Computed values

Calculations on monoclinic In₂Ga₃P₅ (space group Cm) with SevenNet-0+D3(BJ) (machine-learned potential) yield a cell volume of 441.9 Å³ and a number of formula units Z of 2. Calculations on cubic Cu₄InAl (space group F-43m) with DFT (r2SCAN) yield a unit cell volume (24 atoms) of 328.3 Å³. With DFT (r2SCAN), we obtain for monoclinic CaRhZn₁₁ (space group C2/m) a conventional cell volume of 399.6 Å³ and a number of formula units Z of 2. Calculations on tetragonal BaSrGa₂Ge₂ (space group P4mm) with HISS yield a conventional cell volume of 164.7 Å³ and a number of formula units Z of 1. With DFT-PBE, we obtain for rhombohedral CuNbO₃ (space group R-3c) a unit cell volume (hexagonal axes, 30 atoms) of 338.4 Å³. With hybrid DFT (HSE06), we obtain for rhombohedral WB₂ (space group R-3m) a volume of the conventional unit cell (hexagonal axes) of 85.05 Å³, a number of atoms in the cell of 9 and a volume per atom of 9.450 Å³. Calculations on orthorhombic YZn₃ (space group Pnma) with DFT (r2SCAN) yield a cell volume V of 288.6 Å³ and a number of atoms in the cell of 16. Calculations on wurtzite GaP (space group P6₃mc) with DFT (r2SCAN) yield a conventional cell volume of 81.02 Å³ and a number of atoms in the cell of 4. Calculations on NiPd2Zn (space group Fm-3m) with PET-OMat-S (machine-learned potential) yield a conventional cell volume (16 atoms) of 220.3 Å³ and a volume per atom of 13.77 Å³. Calculations on rocksaline MgMoN₂ with rev-vdW-DF2 yield a cell volume V (8 atoms) of 77.60 Å³. Calculations on rhombohedral Ba₃InRhO₆ (space group R-3c) with DFT (r2SCAN) yield a cell volume (hexagonal axes) of 1040 Å³ and a number of formula units Z of 6. Calculations on orthorhombic ZrTa₂Si₆ (space group C222) with MACE-MPA-0 (machine-learned potential) yield a volume of the unit cell (Z = 2) of 270.2 Å³.